{"formula": "AgOsS3", "sg": "R3c", "xc": "PBE", "cell volume V (hexagonal axes, Z = 6) [Å³]": 546.2, "volume per atom [Å³]": 18.21}
{"formula": "CdSn5Te6", "sg": "C2/m", "xc": "SevenNet-l3i5 (machine-learned potential)", "cell volume [Å³]": 772.9, "number of formula units Z": 2}
{"formula": "Ir3V2Si", "sg": "P4/mmm", "xc": "r²SCAN", "cell volume V (6 atoms) [Å³]": 80.48, "volume per atom [Å³]": 13.41}
{"formula": "Ni6PdFe5", "sg": "Immm", "xc": "EAM (force field)", "conventional cell volume (24 atoms) [Å³]": 278.8}
{"formula": "Ag2Ba2Te2Se", "sg": "C2/m", "xc": "PBEsol", "cell volume V (Z = 2) [Å³]": 453.6}
{"formula": "2H-Ge", "xc": "rSCAN", "cell volume V [Å³]": 91.36, "number of atoms in the cell": 4}
{"formula": "Pb2HfTiO6", "sg": "Pmm2", "xc": "PET-MAD-S 1.6+D3(BJ) (machine-learned potential)", "unit cell volume [Å³]": 134.2, "number of formula units Z": 1}
{"formula": "Pb7SSe3Te3", "sg": "Cm", "xc": "PET-OMAD-S (machine-learned potential)", "unit cell volume [Å³]": 845.9, "number of formula units Z": 2}
{"formula": "PtCuLa4Ba2O10", "sg": "Cmmm", "xc": "r²SCAN+U", "cell volume [Å³]": 558.7, "number of formula units Z": 2}
{"formula": "Pb2Ca", "sg": "R-3m", "xc": "r²SCAN", "unit cell volume (hexagonal axes) [Å³]": 305.8, "number of formula units Z": 3}
{"formula": "Ce3Si", "sg": "Pm-3m", "xc": "r²SCAN", "unit cell volume (Z = 1) [Å³]": 98.28}
{"formula": "Mo5V2Ta", "sg": "I4/mmm", "xc": "HISS", "unit-cell volume [Å³]": 238.8, "number of formula units Z": 2}